Computed values

Task: estimate the r2SCAN+D3(BJ) result for SnGe3S8 (C2/m) (on the lattice of SnPt3S8).
Answer: lowest optical phonon at the zone centre (negative if imaginary) 45.26 cm⁻¹

Task: estimate the HSE06 + SOC result for CuHg2InS4 (Pmn21).
Answer: undoped carriers of each sign (600 K) 1.5e+16 per cm³ and undoped carriers of each sign (900 K) 3.4e+17 per cm³